Crystal & Symmetry & Method & Result \\
\hline
orthorhombic Cu$_2$TaPtTe$_4$ & Fmm2, no. 42 & r2SCAN+rVV10 & density 8.05 g/cm3; energy of cohesion 4.24 eV atom⁻¹; DOS at the Fermi level 0.676 per eV per atom \\
CaBi2F11 & Ibam & r²SCAN & density 5.01 g/cm3 \\
monoclinic Mg$_6$Cd$_2$Zn$_4$Te$_3$S$_9$ & Pm, no. 6 & GGA-PBEsol & density 3.758 g/cm3; mean nearest-neighbor separation 2.449 Å; lattice constant a 7.024 Å; b lattice parameter 4.076 Å; unit-cell parameter c 20.24 Å; cell angle beta (conventional cell) 96.34 deg \\
trigonal Sr$_{17}$MgCu$_{18}$P$_{18}$ & P$\bar{3}$m1, no. 164 & HSE & density 4.79 g/cm3; E$_{compound}$ − E$_{competing}$ phases 13 meV atom⁻¹ \\